Simulation summary

compound, symmetry, functional, remark, result
NbIr, P4/mmm, DFT (PBE), -, unit cell volume 31.96 Å³; number of formula units Z 1; volume per atom 15.98 Å³
double perovskite Cs2AgInF6, "Fm-3m, #225", DFT-LDA, -, unit cell volume (40 atoms) 685.5 Å³; volume per atom 17.14 Å³
Ru4PbSi3, "R3, #146", MACE-MPA-0 (machine-learned potential), -, "unit cell volume (hexagonal axes, Z = 3) 360.0 Å³"
ZnTe, F-43m, DFT (PBE), -, unit cell volume 236.4 Å³; number of atoms in the cell 8; volume per atom 29.55 Å³
SiGe, "Pm, #6", DFT (PBEsol), -, unit cell volume 171.6 Å³; number of formula units Z 4
GaAlInB2N5, "Cm, #8", DFT (r2SCAN), -, unit cell volume 188.6 Å³; number of formula units Z 2; volume per atom 9.430 Å³
Hf3InN, "Pm-3m, #221", r2SCAN+rVV10, -, unit cell volume (Z = 1) 87.45 Å³
Fe4OF6, "C2/c, #15", r2SCAN+U, -, unit cell volume 507.8 Å³; number of atoms in the cell 44
CdSc2S4 thiospinel, -, r2SCAN+D3, -, unit cell volume 1232 Å³; number of formula units Z 8; volume per atom 22.00 Å³
Cu3VTe2S2, "Cmm2, #35", DFT (r2SCAN), -, unit cell volume 359.5 Å³; number of formula units Z 2; volume per atom 22.47 Å³
tetragonal SiS2, I-42d, DFT (r2SCAN), -, unit cell volume (Z = 4) 268.1 Å³; volume per atom 22.34 Å³
Ni27GeSi26, "Pm-3m, #221", DFT (r2SCAN), -, unit cell volume 595.6 Å³; number of formula units Z 1
Zn4S3Te, "Pmm2, #25", BEEF-vdW, doubtful: it relaxed to a cell whose proportions differ from the given one's by over 8%, unit cell volume (8 atoms) 198.1 Å³
RbAgS, "P6_3/mmc, #194", hybrid DFT (HSE06), -, unit cell volume 165.3 Å³; number of atoms in the cell 6
orthorhombic ZnSnN2, Pna21, hybrid DFT (HSE06), -, unit cell volume 215.4 Å³; number of atoms in the cell 16
Mg3RhAg2, P4/mmm, hybrid DFT (HSE06), -, unit cell volume 103.0 Å³; number of atoms in the cell 6